DFT results

According to DFT (PBE), WC-type tungsten mononitride has a cell volume of 20.70 Å³, a number of formula units Z of 1 and a volume per atom of 10.35 Å³. At the DFT (r2SCAN) level, Li3POSe3 (space group Cm) shows a unit cell volume (Z = 2) of 310.1 Å³. At the HSEsol level, strontium cyanamide (space group Pnnm) shows a cell volume V (Z = 2) of 127.0 Å³ and a volume per atom of 15.88 Å³. According to DFT (PBEsol), Co4GeSi3 (space group Pm) has a unit cell volume of 93.07 Å³, a number of formula units Z of 1 and a volume per atom of 11.63 Å³. At the PET-OMAD-S (machine-learned potential) level, platinum monoboride (space group P63/mmc) shows a unit-cell volume (4 atoms) of 43.76 Å³. According to DFT (r2SCAN), Na4CsI5 (space group Immm) has a cell volume (20 atoms) of 787.6 Å³. At the HSE06+D3 level, alpha-V2O5 (space group Pmmn) shows a volume of the unit cell of 181.4 Å³, a number of formula units Z of 2 and a volume per atom of 12.96 Å³. According to r2SCAN+U, nickel pyrovanadate (space group C2/m) has a unit cell volume (Z = 2) of 259.6 Å³. At the DFT (r2SCAN) level, Ca3Ir8B6 (space group Fmmm) shows a volume of the unit cell of 925.5 Å³ and a number of atoms in the cell of 68. At the PET-MAD-S 1.6 (machine-learned potential) level, Cs2K2GaI5 (space group C2) shows a volume of the unit cell of 984.8 Å³ and a number of formula units Z of 2. At the DFT (PBEsol) level, Nb6MnMg (space group Pm-3) shows a volume of the conventional unit cell of 133.9 Å³ and a number of atoms in the cell of 8. At the PET-MAD-S 1.6 (machine-learned potential) level, HfZr2NbSi4 (space group Pmmm) shows a unit cell volume of 139.9 Å³ and a number of atoms in the cell of 8. According to CHGNet 0.3.0 (machine-learned potential), chalcopyrite LiGaTe2 (space group I-42d) has a conventional cell volume of 483.4 Å³ and a number of formula units Z of 4. According to PET-OMAD-S+D3(BJ) (machine-learned potential), c-boron arsenide has a volume of the unit cell of 106.5 Å³ and a number of formula units Z of 4. At the DFT (r2SCAN) level, Al6PN2As3 (space group P31m) shows a unit cell volume (12 atoms) of 209.9 Å³. At the DFT (PBEsol) level, hcp Al (space group P63/mmc) shows a conventional cell volume of 32.64 Å³, a number of atoms in the cell of 2 and a volume per atom of 16.32 Å³.